HfTiNi2Ge4 (P4mm)
functional: HSE06
unit cell volume: 121.0 Å³
number of formula units Z: 1

PdTiF₈ (C2, No. 5)
functional: r2SCAN+rVV10
unit cell volume (20 atoms): 241.4 Å³
volume per atom: 12.07 Å³

Ge2BiAlS5 (P3m1)
functional: rev-vdW-DF2
unit cell volume: 188.9 Å³
number of formula units Z: 1

Lu₂ScAlO₆ (R3, No. 146)
functional: MACE-MPA-0 (machine-learned potential)
unit cell volume (hexagonal axes, Z = 3): 356.5 Å³

ZnCu (R-3m)
functional: GGA-PBEsol
unit cell volume (hexagonal axes): 74.15 Å³
number of formula units Z: 3
volume per atom: 12.36 Å³

GaS (P6₃/mmc, No. 194)
functional: r2SCAN+D3(BJ)-ATM
unit cell volume: 71.16 Å³
number of atoms in the cell: 4

Al₂WO₆ (P-31m, No. 162)
functional: HSE12+SOC
unit cell volume (9 atoms): 82.56 Å³

V₃Cr₅ (P4/mmm, No. 123)
functional: SevenNet-0 (machine-learned potential)
unit cell volume (Z = 1): 96.22 Å³

CoGe₂ (Fm-3m, No. 225)
functional: SCAN
unit cell volume (Z = 4): 173.7 Å³

MgZn₅SSe₅ (Cm, No. 8)
functional: SevenNet-0 (machine-learned potential)
unit cell volume (24 atoms): 544.1 Å³

MgCd2ZnSe4 (R3m)
functional: SevenNet-0 (machine-learned potential)
unit cell volume (hexagonal axes): 661.5 Å³
number of formula units Z: 3

NaDySe₂ (R-3m, No. 166)
functional: r2SCAN+rVV10
unit cell volume (hexagonal axes, 12 atoms): 300.1 Å³